Q: What does r2SCAN+U give for Tl3NpCl6 (P21/c, monoclinic)?
A: The volume of the conventional unit cell (20 atoms) is 665.6 Å³ and the volume per atom is 33.28 Å³.

Task: estimate the r2SCAN+rVV10 result for Na2ZrCl6 (R-3, rhombohedral).
Answer: volume of the conventional unit cell (hexagonal axes, 27 atoms) 689.0 Å³

Q: What does PET-OMat-S (machine-learned potential) give for IrNi (I41/amd)?
A: The volume of the conventional unit cell (Z = 4) is 101.3 Å³ and the volume per atom is 12.67 Å³.

Q: What does DFT (r2SCAN) give for OsB (P-6m2)?
A: The volume of the conventional unit cell is 20.74 Å³, the number of atoms in the cell is 2 and the volume per atom is 10.37 Å³.

Q: What does DFT-PBEsol give for cubic perovskite BaNbO3 (Pm-3m, cubic)?
A: The volume of the conventional unit cell is 67.48 Å³ and the number of atoms in the cell is 5.

Q: What does DFT (r2SCAN) give for UCr2Si2 (I4/mmm, tetragonal)?
A: The volume of the conventional unit cell is 170.0 Å³, the number of atoms in the cell is 10 and the volume per atom is 17.00 Å³.

Q: What does PET-OMat-S (machine-learned potential) give for Nb3WCo2Si4 (C2, monoclinic)?
A: The volume of the conventional unit cell is 280.3 Å³ and the number of formula units Z is 2.

Q: What does MACE-MPA-0 (machine-learned potential) give for CeCoSiH (P4/nmm, tetragonal)?
A: The volume of the conventional unit cell is 113.9 Å³ and the number of atoms in the cell is 8.